Calculations on Mn3CrO8 (P63mc) with r2SCAN+U and HSE06 (remark: signs depend on the cell's orientation) yield a d15 of -9.9 pC/N, a d31 of 0.2 pC/N and a d33 of 0.7 pC/N.
Calculations on a (01-12) slab of Co3IrSc2 (R-3m) (outermost layer 2 Co, subsurface Sc and, on the other side, outermost layer Sc, subsurface CoIr) with r²SCAN yield a surface energy averaged over both terminations of 2.13 J/m2 and an average isotropic surface stress (positive = tensile) of 1.9 N/m.
With r2SCAN+rVV10, we obtain for Cs3K(TeO3)2 (P-3m1) a m_e* (∥ ab) of 1.1 mₑ and an electron effective mass along the c axis of 4.2 mₑ.
With r2SCAN+SOC, we obtain for electrons in HgTe2Zn (P-4m2) (remark: The undoped crystal's own electrons and holes change the coefficient by 10 μV/K or more up to 10¹⁸ per cm³ at 900 K, and the second set's often at heavier doping and lower temperature too. Those values hang on the gap, and on giving electrons and holes the same relaxation time. r2SCAN usually makes a gap too narrow. HSE06 gives these bands a gap of 0.67 eV) a peak relaxation-time-normalized power factor at 600 K with S at least 100 μV K⁻¹ in absolute value of 2.1 ×10¹⁰ W/(m K² s) and a peak relaxation-time-normalized power factor at 900 K with S at least 100 μV K⁻¹ in absolute value of 5.6 ×10¹⁰ W/(m K² s).
Calculations on As2S5 (Fdd2) with AMSET without the carriers' screening of phonons (r2SCAN's bands fitted to HSE06's, with spin-orbit coupling) yield a p-type carrier mobility at 600 K computed with AMSET of 2 cm2/V·s, a maximum p-type power factor at 600 K from AMSET of 3.8 μW/(cm K²), an AMSET thermopower at 600 K for 10¹⁹ cm⁻³ hole doping of 503 uV/K, a p-type zT_max at 600 K for an assumed κ_lat of 0.21, a hole drift mobility along the second-best axis at T = 600 K from AMSET of 3 cm2/V·s and a Fröhlich scattering rate for holes in the pristine material at 600 K of 313.5 per ps.
Calculations on CsH2N (Cm) (+2% (100) biaxial strain) with r²SCAN yield a longest Cs bond length in the first coordination shell of 3.614 Å and a (100) out-of-plane strain of -1.957 %.
With MACE-MPA-0 (machine-learned potential), we obtain for Ca2LaO3 (P-3m1) a frequency of the lowest Γ-point optical mode (negative values denote imaginary frequencies) of 89.93 cm^-1.
Calculations on a (100) slab of B4Se3Zn (P-43m) with r²SCAN yield a specific surface energy of 0.1 J/m2.
With r²SCAN, we obtain for Ba4LaNb3O15Ti (P3m1) a m_h (∥ ab) of 3.6 mₑ and a c-axis hole effective mass of 17 mₑ.
With r2SCAN+SOC, we obtain for AlFeNiZr (F-43m) an orbital moment of Ni for c-axis magnetisation of 0.023 μ_B and a Ni orbital magnetic moment (spin quantization axis along a) of 0.012 μ_B.
Calculations on bilayer ScPSe4 with r2SCAN+rVV10 (remark: this method failed a lab check: work of separation) yield a reversible work of separation per unit interface area of 0.249 J/m2.
With r²SCAN, we obtain for FeGaMn4 (C2/m) an energy gain of the most stable spin configuration, collinear or otherwise, over ferromagnetic alignment of 171 meV per magnetic atom.
Calculations on electrons in PdSiTi (Pnma) with r2SCAN+SOC (remark: The undoped crystal's own electrons and holes change the coefficient by 10 μV/K or more up to 10²⁰ per cm³ at 300 K, up to 10²¹ at 600 K and up to 10²¹ at 900 K, and the second set's often at heavier doping and lower temperature too. Those values, of which some even have their sign reversed, hang on the overlap, and on giving electrons and holes the same relaxation time. HSE06 gives these bands no gap) yield a (PF/τ)_max (300 K) of 4.9 ×10¹⁰ W/(m K² s), a (PF/τ)_max (600 K) of 9.8 ×10¹⁰ W/(m K² s) and a (PF/τ)_max (900 K) of 4.9 ×10¹⁰ W/(m K² s).
With r²SCAN, we obtain for LaPtRhY (Amm2) a single-crystal elastic constant C44 of 27.8 GPa, a single-crystal elastic constant C55 of 48.9 GPa and a single-crystal elastic constant C66 of 34.3 GPa.
Calculations on AlRh2Ta (P4/mmm) with GGA-PBEsol yield a volume of 14 Å³ per atom.
With r2SCAN+rVV10, we obtain for BaS2Sr (P4/nmm) a calculated direct band gap of 2.57 eV.
With HSE, we obtain for Cl3F2Na2Rb3 (I4/mmm) a calculated VBM–CBM gap of 6.2 eV.
With r²SCAN, we obtain for CuNb2Pd (P4/mmm) a Nb–Nb nearest-neighbor distance of 2.75 Å and a minimum palladium–copper bond distance d_min of 2.75 Å.
Calculations on CsMgCl3·6H2O (C2/c) with r²SCAN yield a pressure derivative of the band gap of 157 meV/GPa, a calculated volumetric deformation potential of the energy gap of -2.84 eV, a calculated slope of the minimum direct gap vs. ln(V/V_0) of -2.84 eV and a bulk modulus of elasticity of 18.1 GPa.
Calculations on Al3La3RuSn2 (P-62m) with r²SCAN yield an absorption cross section per unit volume of a small sphere in water from 400 to 700 nm of 10 μm²/μm³ and an absorption cross section per unit volume of a small sphere in water from 700 to 1350 nm of 4.5 μm²/μm³.
Calculations on InPtRhSc (I-4m2) with r²SCAN yield a V_zz at the Sc nucleus of -0.87 ×10²¹ V/m², a η of the EFG at Sc of 0.00, a magnitude of e²qQ/h at the Sc site of 4.61 MHz, a highest Sc NQR frequency of 0.988 MHz and a η of the EFG at Rh of 0.00.
With r2SCAN+rVV10, we obtain for ClCs5I4 (Immm) a VB1–VB2 splitting of 0.00 eV.
With r2SCAN+SOC, we obtain for MgO6Sr2Te (C2/m) a magnitude of the valence-band spin splitting of 0.00 meV, a linear spin-splitting coefficient for holes of 0.00 eV Å, a CB spin splitting of 0.00 meV and a conduction-band spin-splitting coefficient α of 0.00 eV Å.
Calculations on CoSc4 (I4/m) with GGA-PBEsol yield a frequency of the lowest Γ-point optical mode (negative values denote imaginary frequencies) of 85.29 cm^-1.